Simulation summary

When WIr2Pt (Ama2) is calculated with r2SCAN, the states at the Fermi level is 0.62 per eV per atom.
We ran r2SCAN on La2Ir4CuSi3 (P-4m2) and found that its states at the Fermi level is 0.53 per eV per atom.
We ran r²SCAN+rVV10 on SrCe5P6 (C2/m) and found that its states at the Fermi level is 1.49 per eV per atom.
We ran r2SCAN on PdCu2Zn3 (P4/mmm) and found that its states at the Fermi level is 0.29 per eV per atom.
We ran r²SCAN+rVV10 on SrCa2AgN (P4/mmm) and found that its states at the Fermi level is 0.53 per eV per atom.
We ran r2SCAN on Ti3VSe6 (R-3) and found that its states at the Fermi level is 0.47 per eV per atom.
We ran r2SCAN on Pt3Cu2 (R-3m) and found that its states at the Fermi level is 0.79 per eV per atom.
We ran r2SCAN on Sr2Ni3PtSn4 (P-4m2) and found that its states at the Fermi level is 0.52 per eV per atom.
When La2MnRh3Sn4 (P-4m2) is calculated with r2SCAN, the states at the Fermi level is 0.59 per eV per atom.
When Ti3Zn2Al (P4/mmm) is calculated with r2SCAN, the states at the Fermi level is 0.40 per eV per atom.
When Ni15CuGe4 (P4/mmm) is calculated with r2SCAN, the states at the Fermi level is 0.70 per eV per atom.
When RhIn3 (P4_2/mnm) is calculated with r2SCAN, the states at the Fermi level is 0.19 per eV per atom.
When Mg16AuZn12 (Cm) is calculated with r2SCAN, the states at the Fermi level is 0.31 per eV per atom.
When Nb3W2Mo2 (P-1) is calculated with r2SCAN, the states at the Fermi level is 0.51 per eV per atom.
We ran r2SCAN on Rb2LiZnF6 (R-3m) and found that its states at the Fermi level is 0.74 per eV per atom.
When Tl2AgPbBr6 (P2_1/c) is calculated with r²SCAN+rVV10, the states at the Fermi level is 0.24 per eV per atom.